DFT results

crystal & space group & method & remark & result \\
\hline
molybdenum trisulphide (MoS$_3$) & P6$_3$ & r2SCAN & - & unit cell volume (Z = 2) 170.0 Å³ \\
zincblende boron nitride & - & PBE+D3(BJ) & - & unit cell volume 47.03 Å³; number of atoms in the cell 8 \\
FeZn$_5$ & R32 & N12 & not the ground state & unit cell volume (hexagonal axes, 18 atoms) 238.0 Å³ \\
Hf$_3$C$_2$N & C2/m & PBEsol & - & unit cell volume (12 atoms) 143.4 Å³ \\
BaMgS2 & Cmc21 & r²SCAN+rVV10 & - & unit cell volume (16 atoms) 416.2 Å³; volume per atom 26.01 Å³ \\
ordered In$_{0.5}$Ga$_{0.25}$Al$_{0.25}$P & Pm & PET-OMAD-S (machine-learned potential) & - & volume of the conventional unit cell (8 atoms) 182.3 Å³; volume per atom 22.79 Å³ \\
W$_{31}$Ga & Fm$\bar{3}$m & r2SCAN & - & volume of the conventional unit cell (128 atoms) 2030 Å³ \\
Ti$_2$TaGe$_2$ & P4/mbm & r2SCAN & - & unit cell volume (Z = 2) 160.1 Å³ \\
ZrIr4AuAl2 & P4/mmm & r2SCAN & - & unit cell volume 119.0 Å³; number of atoms in the cell 8 \\
zinc thioaluminate (ZnAl$_2$S$_4$) & P2$_1$ & r2SCAN & - & conventional cell volume (Z = 2) 348.6 Å³; volume per atom 24.90 Å³ \\
Co3NiSi8 & C2/m & MACE-MPA-0 (machine-learned potential) & - & unit cell volume 313.1 Å³; number of atoms in the cell 24; volume per atom 13.04 Å³ \\
TaNb$_2$N$_3$ & C2/m & PET-OMat-S (machine-learned potential) & - & conventional cell volume (Z = 4) 260.9 Å³; volume per atom 10.87 Å³ \\
Mg$_{32}$Pt$_{16}$AlSn$_{15}$ & Fmm2 & r2SCAN & - & volume of the conventional unit cell 4961 Å³; number of atoms in the cell 256; volume per atom 19.38 Å³ \\
Ba2Ag2Bi2Se3S3 & Pm & PBEsol & - & unit cell volume 321.8 Å³; number of formula units Z 1; volume per atom 26.81 Å³ \\
Ti$_2$SnS$_5$ & C2/m & r²SCAN+rVV10 & - & conventional cell volume 696.3 Å³; number of atoms in the cell 32; volume per atom 21.76 Å³ \\
TaNb$_2$Re$_3$ & Cmmm & r2SCAN & - & volume of the unit cell (Z = 2) 194.6 Å³ \\
RbRhTe$_2$ & R$\bar{3}$m & SevenNet-0 (machine-learned potential) & - & cell volume (hexagonal axes) 365.9 Å³; number of atoms in the cell 12 \\
CoFeF$_6$ & P2$_1$/c & r²SCAN+U & - & unit cell volume 202.9 Å³; number of formula units Z 2 \\
Pd$_2$AuAgSn$_4$ & P$\bar{3}$m1 & PBEsol & - & conventional cell volume 167.7 Å³; number of atoms in the cell 8 \\
nickel dioxide (NiO$_2$) & P6$_3$mc & rVV10 & doubtful: it relaxed to a cell whose proportions differ from the given one's by over 8% & cell volume 60.23 Å³; number of atoms in the cell 6; volume per atom 10.04 Å³ \\
ordered In$_{0.4}$Ga$_{0.4}$Al$_{0.2}$P & R3m & SCAN & - & volume of the conventional unit cell (hexagonal axes) 670.4 Å³; number of atoms in the cell 30 \\
quaternary Heusler CrFeCoGe & F$\bar{4}$3m & r2SCAN & - & cell volume V (16 atoms) 182.7 Å³ \\
NbWS$_3$Se & P3m1 & PBE+D3(BJ) & - & unit-cell volume 111.6 Å³; number of formula units Z 1 \\
Cd$_4$ZnS$_5$ & Cm & PET-OMAD-S (machine-learned potential) & - & unit cell volume 470.4 Å³; number of formula units Z 2; volume per atom 23.52 Å³ \\